Calculations on hexagonal YAlO3 in P63/mmc, hexagonal with GGA-PBEsol yield a unit cell volume of 116.7 Å³, a number of atoms in the cell of 10 and a volume per atom of 11.67 Å³.